Simulation summary

## hexagonal Laves phase CaMg$_2$
DFT-r2SCAN results
cell volume: 339.2 Å³
number of formula units Z: 4
volume per atom: 28.26 Å³

## Na$_2$MgPb [P4/nmm]
DFT-r2SCAN results
cell volume: 202.4 Å³
number of formula units Z: 2
volume per atom: 25.30 Å³

## VMoSi$_4$ [C2/m]
DFT-r2SCAN results
cell volume (Z = 2): 155.9 Å³
volume per atom: 12.99 Å³

## Mg2BeHgZn2TeS5 [P1, triclinic]
PET-OMAD-S (machine-learned potential) results
cell volume (Z = 1): 258.3 Å³
volume per atom: 21.53 Å³

## Cu2MnIn [Fm-3m]
DFT-PBEsol results
cell volume: 226.2 Å³
number of atoms in the cell: 16
volume per atom: 14.13 Å³

## CeMnFeGe$_2$ [I$\bar{4}$m2]
DFT-PBEsol results
cell volume (10 atoms): 162.8 Å³
volume per atom: 16.29 Å³

## CoGa$_6$O [P2]
DFT-r2SCAN results
cell volume (64 atoms): 974.7 Å³

## CsSnCl$_3$ [Pnma]
DFT-HSE06 results
cell volume: 670.4 Å³
number of atoms in the cell: 20
volume per atom: 33.52 Å³

## Sc$_5$NS$_4$ [I4/mmm]
DFT-r2SCAN results
cell volume: 332.2 Å³
number of formula units Z: 2

## Ti$_3$Au$_3$Zn$_3$AlGa$_2$ [P$\bar{1}$]
PET-OMAD-S (machine-learned potential) results
cell volume: 184.1 Å³
number of atoms in the cell: 12

## Cs$_3$K$_2$In(CN$_2$)$_3$ [P1]
r2SCAN+rVV10 results
cell volume: 335.6 Å³
number of atoms in the cell: 15
volume per atom: 22.37 Å³

## RbYS$_2$ [R$\bar{3}$m]
DFT (LDA) results
cell volume (hexagonal axes, Z = 3): 305.6 Å³
volume per atom: 25.47 Å³

## Ba$_2$CuO$_2$Cl [R$\bar{3}$m]
LDA+U results
cell volume (hexagonal axes): 420.0 Å³
number of formula units Z: 3

## Ta$_2$MoB$_4$ [Immm]
HISS results
cell volume: 139.2 Å³
number of atoms in the cell: 14
volume per atom: 9.941 Å³

## Hf$_8$O$_{15}$F$_2$ [C2/c]
DFT-r2SCAN results
cell volume: 1154 Å³
number of atoms in the cell: 100
volume per atom: 11.54 Å³

## Al$_4$NP$_2$As [P$\bar{4}$m2]
DFT-r2SCAN results
cell volume: 143.1 Å³
number of atoms in the cell: 8